Formula  System  experiment  Theory  Calculated minimum direct band gap [eV]
InSb  at p = 6 GPa  InSb (F-43m) at ambient pressure: band gap 0.17 eV (298 K)  PBE  0.167